Fe₂YSi₂ (I4/mmm); LDA+U; density of states within about 0.2 eV of the Fermi energy 0.899 states/eV per atom
K2VO2F3 (Pnma); r2SCAN meta-GGA; bulk modulus K 39 GPa
Sn₂RhLa₆ (P31m), neutral La vacancy (VLa) (12-fold site), 27-atom cell, from the pure elements; PET-OMat-S (machine-learned potential) (remark: doubtful: it relaxed to a cell whose proportions differ from the given one's by over 8%); E_form 1.34 eV
FeNa₃O₃ (P2₁/c); r2SCAN+U; Pugh's ratio B/G 2.03; longitudinal sound velocity 6.04 km/s; shear-wave speed cs 3.30 km/s; mean sound velocity vm 3.68 km/s; Debye temp. 460 K; minimum lattice thermal conductivity κ_min 1.2 W m⁻¹ K⁻¹